According to r2SCAN, Mg5Ga2 (pentamagnesium digallide) (Ibam) has a superconducting gap of 0.039 meV, a London penetration depth of 45 nm, a coherence length of 3000 nm, a Sommerfeld coefficient with phonon enhancement of 7.7 mJ/(K² mol of formula units), a states of both spins at Fermi level of 0.33 per eV per atom and a plasma energy of 5.1 eV.